Calculated properties

crystal  symmetry  case  method  remark  result
GeAs₄S₈  F4̄3m  -  HSE06 hybrid DFT  -  calculated Eg 1.5 eV
amorphous Al47Si35Ba18 oxide  -  -  r2SCAN+rVV10  a learned potential made the glass  mass per unit volume 3.24 g/cm3
Ag₃Mg₂P₅O₁₆  P2/c  -  r2SCAN meta-GGA  -  minimum phosphorus–oxygen bond distance d_min 1.49 Å; minimum magnesium–oxygen bond distance d_min 2.03 Å; minimum silver–oxygen bond distance d_min 2.35 Å
MnRhAsO6  P-31c  -  r2SCAN+U  -  oxygen electric field gradient (EFG) asymmetry parameter 0.28; O quadrupolar coupling magnitude 6.86 MHz; position of the highest-frequency peak in the oxygen NQR spectrum 2.03 MHz
Y5Pt2In4  Pbam  -  r2SCAN meta-GGA  -  electronic density of states N(EF) with SO coupling 0.52 per eV per atom
Ag₃AuSe₂  R32  +2% uniaxial strain along [11-20]  PET-MAD-S 1.6 (machine-learned potential)  -  strain energy 0.191 meV atom⁻¹; axial stress under uniaxial loading (tensile positive) 0.239 GPa
Sc₂Si₄O₁₁  P1̄  +1.6% uniaxial strain along [100], other dimensions held  G0W0+BSE  -  Eb^exc of the direct-exciton ground state 1.745 eV; energy of the first bright exciton 6.322 eV; refractive index n at 589 nm with electron-hole interaction 1.619
WTeS/ZrS₂ bilayer  -  -  r2SCAN+rVV10 with HSE06 band edges  this method failed a lab check: barrier for holes  valence band discontinuity ΔEv (positive if higher in ZrS₂) -0.930 eV
Ni₃GaSb  P6̄m2  -  r2SCAN+rVV10  -  magnetization M 0.0 μB per atom
TlInSiS4  Pnma  -  r2SCAN+rVV10  -  me* (DOS) 1.2 m₀; conduction band effective density of states Nc at 300 K 3.3e+19 per cm³; energy difference between the first and second conduction bands 0.00 eV; valence-band hole effective mass 2.9 m₀; hole DOS mass mdh 5.6 m₀; NV (300 K) 3.3e+20 per cm³
NaCeIrH₆  F4̄3m  -  r2SCAN meta-GGA  -  Bader volume averaged over Na sites 8.9 Å3; Bader volume averaged over Ce sites 20.9 Å3; Bader volume averaged over Ir sites 19.3 Å3; Bader volume averaged over H sites 8.2 Å3
Cu₂ZrTeSe₂  C2/m  -  r2SCAN with spin–orbit coupling  The undoped crystal's own electrons and holes change the coefficient by 10 μV/K or more up to 10¹⁸ per cm³ at 300 K, up to 10¹⁹ at 600 K and up to 10²⁰ at 900 K, and the second set's often at heavier doping and lower temperature too. Those values hang on the gap, and on giving electrons and holes the same relaxation time. r2SCAN usually makes a gap too narrow. HSE06 gives these bands a gap of 0.57 eV  undoped Seebeck coefficient along the best-conducting direction at 300 K 210 μV K⁻¹; undoped Seebeck coefficient along the best-conducting direction at 600 K 121 μV K⁻¹; undoped Seebeck coefficient along the best-conducting direction at 900 K 81 μV K⁻¹; Seebeck coeff. (intrinsic, 2nd most conductive direction, 300 K) 291 μV K⁻¹; Seebeck coeff. (intrinsic, 2nd most conductive direction, 600 K) 195 μV K⁻¹; Seebeck coeff. (intrinsic, 2nd most conductive direction, 900 K) 172 μV K⁻¹